We ran r²SCAN+rVV10 on amorphous Hf22.7Sc13.4Si4.5O29.7N29.7 (remark: a learned potential made the glass) and found that its vibrational entropy at 300 K is 2.27 k_B per atom and its zero point energy E_ZP is 72.7 meV per atom.

When As2 Pd3 Pt1 (space group Cmc21) is calculated with r2SCAN meta-GGA, the E above hull is 37 meV per atom, the atomization energy per atom is 4.31 eV atom⁻¹, the total density of states (TDOS) at E_F is 0.31 per eV per atom, the bare linear specific-heat coefficient γ_b is 4.44 mJ/(mol K²), the crystallographic density D_x is 11.54 g cm⁻³ and the spin-orbit-corrected formation energy per atom is -0.347 eV atom⁻¹.

We ran r2SCAN meta-GGA on Ni6 P5 Sc2 (space group I4/mmm) and found that its E above hull is 15 meV per atom, its atomization energy per atom is 4.97 eV atom⁻¹, its total density of states (TDOS) at E_F is 0.44 per eV per atom, its bare linear specific-heat coefficient γ_b is 13.7 mJ/(mol K²) and its crystallographic density D_x is 6.03 g cm⁻³.

We ran r2SCAN meta-GGA on Co1 Ni1 Si4 (space group R-3m) and found that its heat capacity at 50 K and constant volume is 9.6 J/(mol K), its heat capacity at 100 K and constant volume is 44.4 J/(mol K), its heat capacity at 200 K and constant volume is 102.0 J/(mol K), its heat capacity at 298 K and constant volume is 124.8 J/(mol K), its heat capacity at 600 K and constant volume is 142.8 J/(mol K) and its heat capacity at 1000 K and constant volume is 147.0 J/(mol K).

We ran r²SCAN+rVV10 on amorphous tantalum aluminum oxide (Ta0.72Al0.28O2.22) (remark: a learned potential made the glass) and found that its vibrational entropy at 300 K is 2.30 k_B per atom and its zero point energy E_ZP is 76.1 meV per atom.

When Cu6Zn2Ga (space group C2/m) is calculated with r2SCAN meta-GGA, the E above hull is 29 meV per atom, the atomization energy per atom is 3.31 eV atom⁻¹, the total density of states (TDOS) at E_F is 0.26 per eV per atom, the bare linear specific-heat coefficient γ_b is 5.58 mJ/(mol K²) and the crystallographic density D_x is 8.77 g cm⁻³.

When Hf1 La1 Ni2 (space group P4/mmm) is calculated with r2SCAN meta-GGA, the E above hull is 85 meV per atom, the atomization energy per atom is 5.21 eV atom⁻¹, the total density of states (TDOS) at E_F is 0.83 per eV per atom, the bare linear specific-heat coefficient γ_b is 7.80 mJ/(mol K²), the crystallographic density D_x is 9.70 g cm⁻³ and the spin-orbit-corrected formation energy per atom is -0.313 eV atom⁻¹.

When LaTc4Ge2 (space group Cmmm) is calculated with r2SCAN meta-GGA, the E above hull is 0.0 meV per atom, the atomization energy per atom is 5.71 eV atom⁻¹, the total density of states (TDOS) at E_F is 0.52 per eV per atom, the bare linear specific-heat coefficient γ_b is 8.68 mJ/(mol K²) and the crystallographic density D_x is 8.96 g cm⁻³.

When Zr2Ni2Sn (space group Cmmm) is calculated with PBEsol+DMFT, the linear specific heat coefficient γ is 7.700 mJ/(mol K²).

When Cr4 Ge1 Te8 (space group F-43m) is calculated with r²SCAN+rVV10, the heat capacity at 50 K and constant volume is 130 J/(mol K), the heat capacity at 100 K and constant volume is 233 J/(mol K), the heat capacity at 200 K and constant volume is 295 J/(mol K), the heat capacity at 298 K and constant volume is 311 J/(mol K), the heat capacity at 600 K and constant volume is 321 J/(mol K) and the heat capacity at 1000 K and constant volume is 322 J/(mol K).

We ran r2SCAN meta-GGA on Al8 Fe4 Hf1 (space group I4/mmm) and found that its heat capacity at 50 K and constant volume is 35 J/(mol K), its heat capacity at 100 K and constant volume is 127 J/(mol K), its heat capacity at 200 K and constant volume is 242 J/(mol K), its heat capacity at 298 K and constant volume is 282 J/(mol K), its heat capacity at 600 K and constant volume is 313 J/(mol K) and its heat capacity at 1000 K and constant volume is 320 J/(mol K).

When amorphous SiC1.053N0.579 (2.234 g/cc) is calculated with r²SCAN+rVV10 (remark: a learned potential made the glass), the vibrational entropy at 300 K is 1.34 k_B per atom and the zero point energy E_ZP is 108 meV per atom.

When Cu1 Pd1 Rh1 Zr1 (space group F-43m) is calculated with r2SCAN meta-GGA, the E above hull is 94 meV per atom, the atomization energy per atom is 5.35 eV atom⁻¹, the total density of states (TDOS) at E_F is 0.44 per eV per atom, the bare linear specific-heat coefficient γ_b is 4.12 mJ/(mol K²) and the crystallographic density D_x is 9.85 g cm⁻³.

We ran r2SCAN meta-GGA on YbCu4Al8 (space group I4/mmm) and found that its E above hull is 0.0 meV per atom, its atomization energy per atom is 3.90 eV atom⁻¹, its total density of states (TDOS) at E_F is 0.24 per eV per atom, its bare linear specific-heat coefficient γ_b is 7.3 mJ/(mol K²), its crystallographic density D_x is 5.52 g cm⁻³ and its spin-orbit-corrected formation energy per atom is -0.336 eV atom⁻¹.

We ran PBEsol+DMFT on PdNiSn (space group P4/nmm) and found that its linear specific heat coefficient γ is 2.091 mJ/(mol K²).

When Co7 Sn1 (space group Fm-3m) (in the unit cell of Rh7Sn) is calculated with PBEsol+DMFT, the linear specific heat coefficient γ is 266.64 mJ/(mol K²).

We ran r2SCAN meta-GGA on Cr1 Cu2 Pd5 (space group Pbam) and found that its E above hull is 25 meV per atom, its atomization energy per atom is 4.09 eV atom⁻¹, its total density of states (TDOS) at E_F is 0.53 per eV per atom, its bare linear specific-heat coefficient γ_b is 9.92 mJ/(mol K²) and its crystallographic density D_x is 10.54 g cm⁻³.

We ran r2SCAN meta-GGA on Cd1 F6 Pd1 (space group R-3) and found that its heat capacity at 50 K and constant volume is 40.8 J/(mol K), its heat capacity at 100 K and constant volume is 85.6 J/(mol K), its heat capacity at 200 K and constant volume is 139.2 J/(mol K), its heat capacity at 298 K and constant volume is 164.8 J/(mol K), its heat capacity at 600 K and constant volume is 188.8 J/(mol K) and its heat capacity at 1000 K and constant volume is 196.0 J/(mol K).

We ran r2SCAN meta-GGA on half-Heusler MgPtSb and found that its E above hull is 0.0 meV per atom, its atomization energy per atom is 4.10 eV atom⁻¹, its total density of states (TDOS) at E_F is 0.40 per eV per atom, its bare linear specific-heat coefficient γ_b is 2.85 mJ/(mol K²), its crystallographic density D_x is 9.09 g cm⁻³ and its spin-orbit-corrected formation energy per atom is -0.766 eV atom⁻¹.

We ran r2SCAN meta-GGA on Cu1 Mg4 Pd1 (space group I422) and found that its E above hull is 8 meV per atom, its atomization energy per atom is 2.78 eV atom⁻¹, its total density of states (TDOS) at E_F is 0.41 per eV per atom, its bare linear specific-heat coefficient γ_b is 5.82 mJ/(mol K²) and its crystallographic density D_x is 4.04 g cm⁻³.

When Ge3 Hf1 Ir4 Y2 (space group P-4m2) is calculated with r2SCAN meta-GGA, the E above hull is 54 meV per atom, the atomization energy per atom is 6.39 eV atom⁻¹, the total density of states (TDOS) at E_F is 0.41 per eV per atom, the bare linear specific-heat coefficient γ_b is 9.6 mJ/(mol K²), the crystallographic density D_x is 12.12 g cm⁻³ and the spin-orbit-corrected formation energy per atom is -0.902 eV atom⁻¹.

When Am1 I1 O1 (space group P4/nmm) is calculated with r²SCAN+rVV10, the E above hull is 0.0 meV per atom, the atomization energy per atom is 4.90 eV atom⁻¹, the total density of states (TDOS) at E_F is 0.30 per eV per atom, the bare linear specific-heat coefficient γ_b is 2.13 mJ/(mol K²), the crystallographic density D_x is 8.66 g cm⁻³ and the spin-orbit-corrected formation energy per atom is -2.637 eV atom⁻¹.

When Al1 Fe1 Mn2 (space group Pmmm) is calculated with r2SCAN meta-GGA, the E above hull is 29 meV per atom, the atomization energy per atom is 3.84 eV atom⁻¹, the total density of states (TDOS) at E_F is 0.49 per eV per atom, the bare linear specific-heat coefficient γ_b is 4.64 mJ/(mol K²) and the crystallographic density D_x is 6.02 g cm⁻³.

We ran r2SCAN meta-GGA on AgZn alloyed with Co at 5 of 10 Ag positions (remark: it fails the test of stability) and found that its relative formation volume is -2.94 %, its formation enthalpy ΔH_f is 0.0194 eV/atom and its energy relative to the lowest-energy decomposition products is 0.0606 eV/atom.